ZrGeO4 in #141 | DFT-r2SCAN | average sound velocity vm 4.51 km s⁻¹ | highest acoustic velocity v_max over all propagation directions 9.08 km s⁻¹ | minimum acoustic velocity v_min over all propagation directions 2.74 km s⁻¹ | acoustic impedance Z (polycrystal) 42.1 MRayl | κ_min (Cahill, 300 K) 1.32 W/(m·K)
Pa2Ir3Al9 in Cmcm | DFT-PBEsol | max. atomic moment 0.66 μB | spontaneous magnetization 0.09 T | abs((N_↑ − N_↓)/(N_↑ + N_↓)) at EF 78 % | energy of the lowest non-ferromagnetic order relative to the ferromagnetic state 12 meV per magnetic atom
TaIr2Al in #123 | DFT-r2SCAN | room-temperature resistivity 9 μΩ-cm
NaYSe2 in #166, biaxial ε∥ = -0.8%, (0001) plane | DFT-PBEsol | shear sound speed (polycrystalline) 2.442 km s⁻¹ | Debye temperature from elastic constants 277.0 K
InScSe3, sheet | HSEsol | theoretical min. direct gap 2.833 eV
Ba2CeSnO6 in #87 | DFT-r2SCAN | ρ_calc 6.67 g/cm3 | decomposition energy ΔEd (compound minus competing phases) -24 meV/atom | crystal binding energy relative to isolated atoms 5.80 eV atom⁻¹
TaVFe2Sb2 in P-4m2 | DFT-r2SCAN | ρ_calc 9.65 g/cm3 | decomposition energy ΔEd (compound minus competing phases) 41 meV/atom | crystal binding energy relative to isolated atoms 4.65 eV atom⁻¹
Sr2LuTaO6 in P21/c | DFT-r2SCAN | ρ_calc 7.67 g/cm3 | decomposition energy ΔEd (compound minus competing phases) 100 meV/atom | crystal binding energy relative to isolated atoms 6.67 eV atom⁻¹